First-principles data

Crystal  Symmetry  Theory  Remark  Result
orthorhombic SrAu2GaSn  Imm2  PET-MAD-S 1.6 (machine-learned potential)  -  unit cell volume 230.8 Å³; number of atoms in the cell 10
tetragonal LuSi2TaO8  I-4m2  MACE-MPA-0 (machine-learned potential)  -  unit cell volume 265.8 Å³; number of atoms in the cell 24
Nb2Co4Al3  P-3m1  GGA-PBEsol  -  unit cell volume (9 atoms) 117.0 Å³
trigonal Sc18Mo2PoO36  P-3  r2SCANh  -  unit cell volume (57 atoms) 647.5 Å³
orthorhombic Ba2Sc2AsP  Imma  HSE  -  unit cell volume 788.4 Å³; number of formula units Z 4
HfTiO4  P2/c  PBE+U  -  unit cell volume 156.7 Å³; number of atoms in the cell 12
Fe3Co2Ni7  Amm2  MEAM (force field)  -  unit cell volume 270.2 Å³; number of atoms in the cell 24
hexagonal SbNbC2  P63mc  GGA-PBE  -  unit cell volume (Z = 2) 160.2 Å³
orthorhombic NaFeAsO4  Pnma  SevenNet-0 (machine-learned potential)  not the ground state  unit cell volume 364.0 Å³; number of formula units Z 4
monoclinic ZnCo4O8  C2/m  r2SCAN+U  -  unit cell volume 264.2 Å³; number of formula units Z 2
orthorhombic magnesium titanate  Ibca  r²SCAN  -  unit cell volume 824.8 Å³; number of formula units Z 16
rhombohedral ordered Ge0.9Si0.1  R3m  PET-OMAD-S (machine-learned potential)  -  unit cell volume (hexagonal axes) 673.7 Å³; number of atoms in the cell 30
rhombohedral V2CuC  R3m  r2SCAN+SOC  -  unit cell volume (hexagonal axes, Z = 3) 136.2 Å³
hexagonal Cs2W3O9(TeO3)  P63  r²SCAN  -  unit cell volume (36 atoms) 585.4 Å³
tetragonal VMn4P4  I4/m  GGA-PBEsol  -  unit cell volume 221.0 Å³; number of atoms in the cell 18; volume per atom 12.28 Å³
Ru2SiGe  P3m1  GGA-PBEsol  -  unit cell volume 155.4 Å³; number of formula units Z 3
Mg2TaCu  I4/mmm  r2SCAN-L  -  unit cell volume 272.8 Å³; number of atoms in the cell 16; volume per atom 17.05 Å³
KLiMnSe2  I-4m2  r²SCAN  -  unit cell volume 241.4 Å³; number of formula units Z 2; volume per atom 24.14 Å³
tetragonal Rh2CoSb  I4/mmm  SevenNet-l3i5 (machine-learned potential)  -  unit cell volume (Z = 2) 118.8 Å³
tetragonal Sr2Pt4AgBi3  P-4m2  GGA-PBEsol  -  unit cell volume (10 atoms) 240.6 Å³
orthorhombic Cs2KRbMg2Cd2Sb4  Fmm2  BEEF-vdW  -  unit cell volume 1777 Å³; number of formula units Z 4
tetragonal quicklime  P42/mnm  r2SCAN+SOC  -  unit cell volume 146.5 Å³; number of atoms in the cell 8; volume per atom 18.32 Å³
hexagonal Ba2(NO3)(OH)3  P-62m  r2SCAN+rVV10  -  unit cell volume 155.5 Å³; number of formula units Z 1
monoclinic Ca5As4P4  C2/m  r²SCAN  -  unit cell volume 620.9 Å³; number of formula units Z 2